DFT results

Q: What does DFT (PBEsol) give for α-NaAlO2?
A: The unit cell volume (hexagonal axes) is 114.6 Å³ and the number of atoms in the cell is 12.

Task: estimate the r2SCAN meta-GGA result for TlGeSe3 [P1].
Answer: unit cell volume (Z = 2) 295.7 Å³